At the r2SCAN+rVV10 level, RbInS2 (I4/mcm) shows a rubidium electric field gradient (V_zz) of 5.21 ×10²¹ V/m², a quadrupole asymmetry parameter for rubidium of 0.00, a magnitude of C_Q(Rb) of 16.8 MHz, a highest NQR transition frequency for Rb of 8.42 MHz, an indium electric field gradient (V_zz) of -6.66 ×10²¹ V/m² and a quadrupole asymmetry parameter for indium of 0.00.
According to hybrid DFT (HSE06), RbCrF6 (R-3, No. 148) (under biaxial strain of -1.2% in the (0001) plane) has a softest optical mode frequency at q = 0 (negative if unstable) of -207.1 cm⁻¹.
At the DFT (r2SCAN) level, a (150)-oriented surface of SrSn4 (Cmcm, No. 63) (outermost layer SrSn, subsurface 6 Sn) shows a surface relaxation Δz of the outer Sn atoms (relative to the slab center, outward positive) of -0.30 angstrom and a surface relaxation Δz of the outer Sr atoms (relative to the slab center, outward positive) of 0.10 angstrom.
At the DFT (r2SCAN) level, LaIr2 (Fd-3m, No. 227) shows a D(E_F) of 0.31 per eV per atom.